Calculated properties

We ran r2SCAN+rVV10 on C4H14Cl2N2Pd (P21/c) and found that its mean Bader basin volume (N) is 9.4 Å³, its mean Bader basin volume (H) is 6.1 Å³, its mean Bader basin volume (Pd) is 20.0 Å³, its mean Bader basin volume (C) is 9.2 Å³ and its mean Bader basin volume (Cl) is 30.8 Å³.
When La3 Se6 Y2 (R-3m) is calculated with r2SCAN+rVV10, the mean Bader basin volume (La) is 23.3 Å³, the mean Bader basin volume (Y) is 15.7 Å³ and the mean Bader basin volume (Se) is 34.9 Å³.
When Ir1 Zn3 (P63/mmc) is calculated with r2SCAN meta-GGA, the mean Bader basin volume (Ir) is 19.7 Å³ and the mean Bader basin volume (Zn) is 11.6 Å³.
We ran r2SCAN meta-GGA on Sn3 Sr2 (P4/mbm) and found that its mean Bader basin volume (Sr) is 21.5 Å³ and its mean Bader basin volume (Sn) is 39.9 Å³.
When Au2 Cs3 O4 (C2) is calculated with r2SCAN meta-GGA, the mean Bader basin volume (Cs) is 35.8 Å³, the mean Bader basin volume (Au) is 23.6 Å³ and the mean Bader basin volume (O) is 15.0 Å³.
We ran r2SCAN+rVV10 on BaAg2SiTe2Se2 (C2) and found that its mean Bader basin volume (Ag) is 23.0 Å³, its mean Bader basin volume (Ba) is 28.0 Å³, its mean Bader basin volume (Si) is 11.6 Å³, its mean Bader basin volume (Te) is 38.6 Å³ and its mean Bader basin volume (Se) is 33.3 Å³.
We ran r2SCAN meta-GGA on Al4 Pd2 Sc1 (Pnma) and found that its mean Bader basin volume (Sc) is 11.9 Å³, its mean Bader basin volume (Pd) is 31.4 Å³ and its mean Bader basin volume (Al) is 10.3 Å³.
We ran r2SCAN meta-GGA on Cu1 Ir1 Mg1 Zn1 (Pmmm) and found that its mean Bader basin volume (Mg) is 5.0 Å³, its mean Bader basin volume (Ir) is 22.6 Å³, its mean Bader basin volume (Cu) is 14.3 Å³ and its mean Bader basin volume (Zn) is 13.1 Å³.
We ran r2SCAN+rVV10 on C24H20O10S2 (P-1) and found that its mean Bader basin volume (C) is 10.2 Å³, its mean Bader basin volume (H) is 5.1 Å³, its mean Bader basin volume (O) is 16.8 Å³ and its mean Bader basin volume (S) is 5.0 Å³.
When Ba2 Pd1 Rh3 Sb4 (P-4m2) is calculated with r2SCAN meta-GGA, the mean Bader basin volume (Ba) is 25.0 Å³, the mean Bader basin volume (Rh) is 22.1 Å³, the mean Bader basin volume (Pd) is 21.2 Å³ and the mean Bader basin volume (Sb) is 24.4 Å³.
When YIrGa4 (Cmcm) is calculated with r2SCAN meta-GGA, the mean Bader basin volume (Y) is 15.6 Å³, the mean Bader basin volume (Ir) is 22.8 Å³ and the mean Bader basin volume (Ga) is 17.3 Å³.
When Na2Ag2CaCl6 (C2/m) is calculated with r2SCAN+rVV10, the mean Bader basin volume (Na) is 8.9 Å³, the mean Bader basin volume (Ag) is 19.4 Å³, the mean Bader basin volume (Ca) is 12.9 Å³ and the mean Bader basin volume (Cl) is 30.6 Å³.
When C16H8Cl2Cu2N4O2 (P-1) is calculated with r2SCAN+rVV10, the mean Bader basin volume (Cu) is 14.5 Å³, the mean Bader basin volume (C) is 8.8 Å³, the mean Bader basin volume (O) is 17.4 Å³, the mean Bader basin volume (N) is 11.4 Å³, the mean Bader basin volume (H) is 5.6 Å³ and the mean Bader basin volume (Cl) is 26.8 Å³.
When Ca2TiIr3 (P63/mmc) is calculated with r2SCAN meta-GGA, the mean Bader basin volume (Ca) is 12.3 Å³, the mean Bader basin volume (Ti) is 10.6 Å³ and the mean Bader basin volume (Ir) is 24.4 Å³.
When C1 Mn1 Pd1 Sc2 (P4/mmm) is calculated with r2SCAN meta-GGA, the mean Bader basin volume (Sc) is 10.7 Å³, the mean Bader basin volume (Mn) is 14.4 Å³, the mean Bader basin volume (Pd) is 28.6 Å³ and the mean Bader basin volume (C) is 13.9 Å³.
We ran r2SCAN meta-GGA on Ti4Zn3Sn (Pmma) and found that its mean Bader basin volume (Ti) is 12.6 Å³, its mean Bader basin volume (Zn) is 18.4 Å³ and its mean Bader basin volume (Sn) is 25.1 Å³.
We ran r2SCAN meta-GGA on Ni1 Rh2 V1 (P4/mmm) and found that its mean Bader basin volume (V) is 9.1 Å³, its mean Bader basin volume (Ni) is 11.1 Å³ and its mean Bader basin volume (Rh) is 15.3 Å³.
We ran r2SCAN+rVV10 on CsLiZrSe3 (P21/m) and found that its mean Bader basin volume (Cs) is 37.3 Å³, its mean Bader basin volume (Li) is 3.5 Å³, its mean Bader basin volume (Zr) is 13.6 Å³ and its mean Bader basin volume (Se) is 37.5 Å³.
We ran r2SCAN+rVV10 on Ca2 La1 Si2 Zn2 (R-3m) and found that its mean Bader basin volume (Ca) is 28.4 Å³, its mean Bader basin volume (La) is 23.0 Å³, its mean Bader basin volume (Zn) is 21.2 Å³ and its mean Bader basin volume (Si) is 27.9 Å³.
When Ca4 Pd2 Zn3 (C2/m) is calculated with r2SCAN meta-GGA, the mean Bader basin volume (Ca) is 17.4 Å³, the mean Bader basin volume (Pd) is 29.9 Å³ and the mean Bader basin volume (Zn) is 28.3 Å³.
We ran r2SCAN meta-GGA on Pd1 Si3 Y1 (I4mm) and found that its mean Bader basin volume (Y) is 15.5 Å³, its mean Bader basin volume (Pd) is 21.3 Å³ and its mean Bader basin volume (Si) is 16.5 Å³.
When La2 Mg2 Y1 (Cmmm) is calculated with r2SCAN meta-GGA, the mean Bader basin volume (La) is 35.6 Å³, the mean Bader basin volume (Y) is 23.6 Å³ and the mean Bader basin volume (Mg) is 29.4 Å³.
We ran r2SCAN meta-GGA on Ge14 Pd1 Si17 (Pm) and found that its mean Bader basin volume (Pd) is 24.3 Å³, its mean Bader basin volume (Ge) is 22.6 Å³ and its mean Bader basin volume (Si) is 19.7 Å³.
We ran r2SCAN meta-GGA on K2Ru3O8 (C2/m) and found that its mean Bader basin volume (K) is 19.9 Å³, its mean Bader basin volume (Ru) is 10.9 Å³ and its mean Bader basin volume (O) is 14.4 Å³.
We ran r2SCAN meta-GGA on Ba2 Bi1 Ir3 O12 (C2/m) and found that its mean Bader basin volume (Ba) is 26.1 Å³, its mean Bader basin volume (Bi) is 15.2 Å³, its mean Bader basin volume (Ir) is 11.0 Å³ and its mean Bader basin volume (O) is 12.7 Å³.
When Ca1 Cu2 Mg3 (P6/mmm) is calculated with r2SCAN meta-GGA, the mean Bader basin volume (Ca) is 16.0 Å³, the mean Bader basin volume (Mg) is 10.1 Å³ and the mean Bader basin volume (Cu) is 38.7 Å³.
When CaI2·2H2O (C2/m) is calculated with r2SCAN+rVV10, the mean Bader basin volume (Ca) is 13.6 Å³, the mean Bader basin volume (O) is 21.7 Å³, the mean Bader basin volume (H) is 2.6 Å³ and the mean Bader basin volume (I) is 54.5 Å³.
When Nb1 Ta1 Ti14 (Amm2) is calculated with r2SCAN meta-GGA, the mean Bader basin volume (Ti) is 16.2 Å³, the mean Bader basin volume (Ta) is 28.7 Å³ and the mean Bader basin volume (Nb) is 25.0 Å³.
When Bi2 Ga1 In2 (Ibam) is calculated with r2SCAN+rVV10, the mean Bader basin volume (In) is 24.6 Å³, the mean Bader basin volume (Ga) is 20.2 Å³ and the mean Bader basin volume (Bi) is 31.1 Å³.
When Hf3ZrO8 (I-42m) is calculated with r2SCAN meta-GGA, the mean Bader basin volume (Hf) is 9.8 Å³, the mean Bader basin volume (Zr) is 9.8 Å³ and the mean Bader basin volume (O) is 11.8 Å³.
When Sc6C2NS2 (C2/m) is calculated with r2SCAN meta-GGA, the mean Bader basin volume (Sc) is 11.9 Å³, the mean Bader basin volume (C) is 18.6 Å³, the mean Bader basin volume (N) is 15.7 Å³ and the mean Bader basin volume (S) is 24.3 Å³.
We ran r2SCAN meta-GGA on Co2 In1 La6 (C2/m) and found that its mean Bader basin volume (La) is 27.7 Å³, its mean Bader basin volume (Co) is 22.7 Å³ and its mean Bader basin volume (In) is 44.2 Å³.